DFT results

LiNaGe2Br6 (space group C2/c, no. 15) by r2SCAN+rVV10 shifted to the HSE06 gap -> refractive index at 589 nm (at 23° from c) 2.10, refractive index at 589 nm (at 36° from a) 2.15, refractive index at 589 nm (along b) 2.17
ULi2NaS4 (space group I-4m2, no. 119) by r2SCAN shifted to the HSE06 gap -> refractive index at 589 nm (across c) 2.63, refractive index at 589 nm (along c) 2.74
double perovskite MnNiDy2O6 by r2SCAN+U shifted to the HSE06 gap -> refractive index at 589 nm (at 18° from c) 2.38, refractive index at 589 nm (at 17° from a) 2.41, refractive index at 589 nm (along b) 2.44
Hf3PbO8 (space group P2, no. 3) by r2SCAN shifted to the HSE06 gap -> refractive index at 589 nm (along b) 2.12, refractive index at 589 nm (along a) 2.16, refractive index at 589 nm (along c) 2.19
V2RbO6H (space group C2/c, no. 15) by r2SCAN shifted to the HSE06 gap -> refractive index at 589 nm (along c) 1.77, refractive index at 589 nm (perpendicular to the bc plane) 1.84, refractive index at 589 nm (along b) 1.85
YbBr2 (space group Pbcn, no. 60) by r2SCAN+rVV10 shifted to the HSE06 gap -> refractive index at 589 nm (along a) 1.89, refractive index at 589 nm (along b) 1.91, refractive index at 589 nm (along c) 1.93
BeCu2SiS4 (space group I-42m, no. 121) by r2SCAN shifted to the HSE06 gap -> refractive index at 589 nm (across c) 2.56, refractive index at 589 nm (along c) 2.70
CrCdCs2Br6 (space group I4/mmm, no. 139) by r2SCAN+U+rVV10 shifted to the HSE06 gap -> refractive index at 589 nm (across c) 2.09, refractive index at 589 nm (along c) 2.92
C12H12N2O2S2 (space group P-1, no. 2) by r2SCAN+rVV10 shifted to the HSE06 gap -> refractive index at 589 nm (at 21° from b) 1.59, refractive index at 589 nm (at 24° from a) 1.93, refractive index at 589 nm (at 31° from c) 2.15
C14H18Cl2HgN2 (space group P-4b2, no. 117) by r2SCAN+rVV10 shifted to the HSE06 gap -> refractive index at 589 nm (across c) 1.85, refractive index at 589 nm (along c) 1.66
LiNa2CsH4 (space group Cmcm, no. 63) by r2SCAN shifted to the HSE06 gap -> refractive index at 589 nm (along a) 1.76, refractive index at 589 nm (along b) 1.77, refractive index at 589 nm (along c) 1.74
Sn2Ca3S7 (space group Pbam, no. 55) by r2SCAN shifted to the HSE06 gap -> refractive index at 589 nm (along a) 2.89, refractive index at 589 nm (along b) 2.79, refractive index at 589 nm (along c) 2.65
TlNa2Cl3 (space group Pmc21, no. 26) by r2SCAN+rVV10 shifted to the HSE06 gap -> refractive index at 589 nm (along a) 1.87, refractive index at 589 nm (along b) 1.86, refractive index at 589 nm (along c) 1.88
Rb3BaBiP4O14 (space group P21, no. 4) by r2SCAN shifted to the HSE06 gap -> refractive index at 589 nm (at 31° from c) 1.65, refractive index at 589 nm (along b) 1.65, refractive index at 589 nm (at 48° from a) 1.67
Np3RbCs4O12 (space group Immm, no. 71) by r2SCAN shifted to the HSE06 gap -> refractive index at 589 nm (along a) 1.99, refractive index at 589 nm (along b) 1.96, refractive index at 589 nm (along c) 1.95
SiS2 (space group P21/c) by r2SCAN+rVV10 shifted to the HSE06 gap -> refractive index at 589 nm (at 8° from a) 2.15, refractive index at 589 nm (along b) 2.27, refractive index at 589 nm (nearly perpendicular to the ab plane) 2.30
Ca3Fe4Mo6O24 (space group P-1) by r2SCAN+U shifted to the HSE06 gap -> refractive index at 589 nm (at 45° from b) 2.01, refractive index at 589 nm (at 50° from a) 2.25, refractive index at 589 nm (at 49° from b) 2.33
C22H24N2NiO8 (space group P-1) by r2SCAN+rVV10 shifted to the HSE06 gap -> refractive index at 589 nm (at 25° from b) 1.60, refractive index at 589 nm (at 33° from a) 1.87, refractive index at 589 nm (at 43° from c) 2.35
Al2GeO5 (space group Cmcm, no. 63) by r2SCAN shifted to the HSE06 gap -> refractive index at 589 nm (along a) 1.74, refractive index at 589 nm (along b) 1.74, refractive index at 589 nm (along c) 1.79
Hg3AgF7 (space group C2/m, no. 12) by r2SCAN shifted to the HSE06 gap -> refractive index at 589 nm (at 15° from c) 1.78, refractive index at 589 nm (at 47° from a) 1.79, refractive index at 589 nm (along b) 1.85
AgTeO5N (space group Pbcn, no. 60) by r2SCAN shifted to the HSE06 gap -> refractive index at 589 nm (along a) 2.07, refractive index at 589 nm (along b) 2.04, refractive index at 589 nm (along c) 2.08
NbSnI6 (space group C2/m, no. 12) by r2SCAN+rVV10 shifted to the HSE06 gap -> refractive index at 589 nm (at 23° from a) 2.37, refractive index at 589 nm (at 31° from c) 2.51, refractive index at 589 nm (at 11° from b) 2.61
Ca2AsH (space group P4/nmm) by r2SCAN shifted to the HSE06 gap -> refractive index at 589 nm (across c) 3.18, refractive index at 589 nm (along c) 3.06
C9H3N3 (space group C2/c, no. 15) by r2SCAN+rVV10 shifted to the HSE06 gap -> refractive index at 589 nm (at 30° from c) 1.48, refractive index at 589 nm (along b) 2.10, refractive index at 589 nm (at 58° from a) 2.12